PET-OMat-S (machine-learned potential) run on Mg4Hf4Cu3AgZn4 (#215) finished: unit cell volume = 272.7 Å³, number of formula units Z = 1
PET-OMAD-S (machine-learned potential) run on Tl2Ga2S3Se (#6) finished: cell volume = 182.6 Å³, number of formula units Z = 1
r²SCAN+rVV10 run on BaBiSe3 (#19) finished: unit cell volume (Z = 8) = 1211 Å³
DFT (PBEsol) run on Cs2Al2As2S (#12) finished: unit cell volume (14 atoms) = 402.3 Å³, volume per atom = 28.74 Å³